r²SCAN run on CuCo4Nb3Ti2Ge5 [C2] finished: cell volume = 454.5 Å³, number of atoms in the cell = 30, volume per atom = 15.15 Å³
PBEsol run on Ti6LiZn2Sn3 [C2/m] finished: cell volume V = 401.0 Å³, number of formula units Z = 2, volume per atom = 16.71 Å³
MACE-MPA-0 (machine-learned potential) run on Pb6Se5 [C2/m] finished: unit-cell volume = 679.8 Å³, number of atoms in the cell = 22
MACE-MPA-0 (machine-learned potential) run on TiWC [P3m1] finished: conventional cell volume = 37.16 Å³, number of atoms in the cell = 3